| compound | space group | system | method | remark | result |
|---|---|---|---|---|---|
| Rb$_{2}$AgBiBr$_{6}$ | Fm$\bar{3}$m | uniaxial strain ε = +1% along [111] | r2SCAN | - | strain energy 0.187 meV/atom; longitudinal stress in uniaxial tension (+) or compression (−) 0.181 GPa |
| ZnTe | F-43m | -1.5% biaxial strain in the (001) plane | LDA | - | strain energy 2.910 meV/atom; mean in-plane stress (negative in compression) -1.169 GPa |
| YNiSb | F-43m | -3.6% biaxial strain in the (001) plane, other dimensions held | PBEsol | - | strain energy 48.14 meV/atom; mean in-plane stress (negative in compression) -11.30 GPa |
| V3As2 | P4/m | -3% biaxial strain in the (110) plane | PBEsol | doubtful | strain energy 25.21 meV/atom |